With LDA, we obtain for PtCo₅ [Cmmm] a magnetic moment of 8.28 μB per formula unit.
With r2SCAN, we obtain for AlFeMn [P6₃/mmc] a total spin moment per formula unit of 5.95 μB.
Calculations on CrSbCo2O6 [Cmcm] with PBE+U (remark: another spin order may be lower) yield a net moment of 5.0 μB/formula unit.
Calculations on Zn₃Co₂₀C₆ [Fm3̄m] with PBE (remark: another spin order may be lower) yield a magnetic moment of 16.91 μB per formula unit.